Simulation summary

| crystal | symmetry | case | theory | result |
|---|---|---|---|---|
| strontium cobalt iridium oxide Sr3CoIrO6 | C2/c | - | r²SCAN+U | average Bader volume of Sr 15.9 Å3; average Bader volume of Co 11.1 Å3; average Bader volume of Ir 11.7 Å3; average Bader volume of O 13.1 Å3 |
| Gd2Ir2Mg3RhY | Amm2 | - | r²SCAN | minimum Mg–Rh interatomic distance 2.69 Å; minimum Mg–Ir interatomic distance 2.80 Å; minimum Gd–Ir interatomic distance 2.98 Å; minimum Y–Ir interatomic distance 2.99 Å |
| C13H11NSSe | P-1 | - | r²SCAN+rVV10 | m_h at 10° to [001] 2.6 m₀; effective mass of holes at an angle of 23° to [11−1] 5.0 m₀; hole effective mass m_h* at 19° from the b* axis 12 m₀ |
| intermetallic FeCoNiGa | F-43m | - | r²SCAN | minimum Co–Ga interatomic distance 2.48 Å; minimum Fe–Co interatomic distance 2.48 Å; minimum Fe–Ni interatomic distance 2.48 Å |
| C4H4Li2O6 | C2 | - | r²SCAN+rVV10 | electron band mass 4.50 m₀ |
| α-B4LaO12Sc3 | - | - | r²SCAN | average QTAIM charge of La 2.27 e; average QTAIM charge of Sc 2.18 e; average QTAIM charge of B 2.42 e; average QTAIM charge of O -1.54 e |
| Ge2S2Te | Cc | free carriers (electrons) | r²SCAN with spin–orbit coupling | Seebeck coefficient S at T = 600 K and doping concentration 1e+18 cm⁻³ -680 uV/K; Seebeck coefficient S at T = 600 K and doping concentration 1e+19 cm⁻³ -482 uV/K; Seebeck coefficient S at T = 600 K and doping concentration 1e+20 cm⁻³ -289 uV/K; Seebeck coefficient S at T = 600 K and doping concentration 1e+21 cm⁻³ -117 uV/K |
| Ba2RuO6 | Cmcm | - | r²SCAN | site magnetic moment (max.) 1.04 μ_B; μ_0M 0.00 T; spin polarization ratio at the Fermi energy (absolute value) 0.00 %; energy of the lowest non-ferromagnetic order relative to the ferromagnetic state -27 meV per magnetic atom |